## Au8Sn in No. 71
DFT (r2SCAN) results
energy above hull (E_hull): 41 meV/atom
cohesive energy Ec: 3.39 eV per atom
N(EF): 0.32 per eV per atom
bare linear specific-heat coefficient γb: 6.84 mJ/(mol K²)
crystal density: 17.26 g cm⁻³
ΔEf with SOC: 0.017 eV per atom

## ScRu3Au in No. 14
PET-MAD, harmonic, on a structure that the potential relaxed and DFT didn't results
first phononic band gap edge ratio from a machine-learned interatomic potential (upper/lower, 1 when there is no gap): 1
EZP (ML potential): 30.7 meV/atom
vibrational entropy at 298 K from a machine-learning potential: 168.0 J/(mol K)

## Th2Rh5Ge2 in P4/mmm
DFT (r2SCAN) results
energy above hull (E_hull): 0.0 meV/atom
cohesive energy Ec: 6.13 eV per atom
N(EF): 0.32 per eV per atom
bare linear specific-heat coefficient γb: 6.84 mJ/(mol K²)
crystal density: 11.62 g cm⁻³
ΔEf with SOC: -0.929 eV per atom

## Pd8GeSb2 in No. 71
DFT (r2SCAN) results
energy above hull (E_hull): 59 meV/atom
cohesive energy Ec: 4.19 eV per atom
N(EF): 0.32 per eV per atom
bare linear specific-heat coefficient γb: 8.4 mJ/(mol K²)
crystal density: 10.68 g cm⁻³
ΔEf with SOC: -0.390 eV per atom